First-principles data

Within DFT-PBEsol, tetragonal IrPtSi2 (#123) (same cell size and shape as IrPtAl2) is found to have a D(E) averaged from about 0.2 eV below to about 0.2 eV above EF of 0.706 states/eV per atom, a mean Fermi speed of 5.282 10⁵ m/s, a directionally averaged bare plasma frequency of 7.269 eV, a basal-plane Drude plasma energy ħω_p of 6.784 eV, an unscreened plasma frequency along c of 8.152 eV and an orientationally averaged ρλ figure of merit of 6.606 10⁻¹⁶ Ω m².

Within r2SCAN+rVV10, monoclinic Ba2PdUO6 (#12) is found to have a formation energy per atom of -2.82 eV atom⁻¹.